{"compound": "Fe₃CoPt₄Ni₄", "space_group": "Pmm2", "method": "DFT (PBEsol)", "cell volume [Å³]": 148.4, "number of atoms in the cell": 12}
{"compound": "ScSbO₃", "space_group": "R3m", "method": "DFT (r2SCAN)", "cell volume (hexagonal axes) [Å³]": 221.8, "number of atoms in the cell": 15}
{"compound": "BaSeTe", "space_group": "Cc", "method": "MACE-MPA-0 (machine-learned potential)", "cell volume [Å³]": 465.2, "number of atoms in the cell": 12, "volume per atom [Å³]": 38.76}
{"compound": "W3Os", "space_group": "Pm-3n", "method": "DFT (r2SCAN)", "cell volume (Z = 2) [Å³]": 124.3, "volume per atom [Å³]": 15.54}
{"compound": "wurtzite CdTe", "space_group": "P63mc", "method": "DFT (PBEsol)", "cell volume [Å³]": 137.5, "number of formula units Z": 2, "volume per atom [Å³]": 34.37}
{"compound": "Ti₂TaWCo₈", "space_group": "R3m", "method": "DFT (PBE)", "cell volume (hexagonal axes, Z = 3) [Å³]": 441.0}
{"compound": "OsRe3O8", "space_group": "Immm", "method": "DFT (r2SCAN)", "cell volume (24 atoms) [Å³]": 258.5}
{"compound": "Zr₂Ni₂Sn", "space_group": "Cmmm", "method": "DFT-LDA", "cell volume [Å³]": 166.4, "number of formula units Z": 2}
{"compound": "CuInTeS", "space_group": "Cc", "method": "r2SCAN+rVV10", "cell volume (Z = 4) [Å³]": 400.5}
{"compound": "1T-platinum ditelluride", "method": "rVV10", "cell volume (3 atoms) [Å³]": 79.81}
{"compound": "TiMoS4", "space_group": "R3m", "method": "GFN1-xTB (tight binding)", "remark": "doubtful: it relaxed to a cell whose proportions differ from the given one's by over 8%", "cell volume (hexagonal axes, 18 atoms) [Å³]": 314.2}
{"compound": "LaAt₃", "space_group": "Cmcm", "method": "r2SCAN+D3(BJ)", "cell volume [Å³]": 682.8, "number of atoms in the cell": 16, "volume per atom [Å³]": 42.67}
{"compound": "cubic barium stannate", "space_group": "Pm3̄m", "method": "DFT (r2SCAN)", "cell volume (Z = 1) [Å³]": 70.73}
{"compound": "osmium", "space_group": "P6₃/mmc", "method": "DFT (PBEsol)", "cell volume [Å³]": 27.82, "number of atoms in the cell": 2}
{"compound": "Ga₇AlAs₈", "space_group": "Pm", "method": "MACE-MPA-0 (machine-learned potential)", "cell volume [Å³]": 378.9, "number of formula units Z": 1}
{"compound": "Zr₆AgTe₂", "space_group": "P6̄2m", "method": "DFT (r2SCAN)", "cell volume (9 atoms) [Å³]": 200.5}
{"compound": "GeSb₂S₄", "space_group": "I4̄m2", "method": "DFT (PBEsol)", "cell volume (14 atoms) [Å³]": 313.8, "volume per atom [Å³]": 22.42}
{"compound": "InGaMgO₄", "space_group": "R3m", "method": "DFT (PBEsol)", "cell volume (hexagonal axes) [Å³]": 245.2, "number of formula units Z": 3}
{"compound": "BaAgSb", "space_group": "P6̄m2", "method": "SCAN", "cell volume [Å³]": 94.56, "number of atoms in the cell": 3}
{"compound": "ScTi₃C₄", "space_group": "Cmmm", "method": "DFT (PBE)", "cell volume (16 atoms) [Å³]": 172.3}
{"compound": "Ge₂CO₂", "space_group": "I4̄m2", "method": "revPBE+D3(BJ)", "cell volume [Å³]": 119.9, "number of atoms in the cell": 10}
{"compound": "LaSeS", "space_group": "Pnma", "method": "DFT (r2SCAN)", "cell volume (Z = 8) [Å³]": 591.4, "volume per atom [Å³]": 24.64}
{"compound": "K₂Nb₃Cl₉", "space_group": "C2/m", "method": "r2SCAN+rVV10", "cell volume (Z = 4) [Å³]": 1390, "volume per atom [Å³]": 24.83}
{"compound": "lanthanum lutetium oxide", "space_group": "R3̄c", "method": "DFT (PBE)", "cell volume (hexagonal axes) [Å³]": 444.5, "number of formula units Z": 6, "volume per atom [Å³]": 14.82}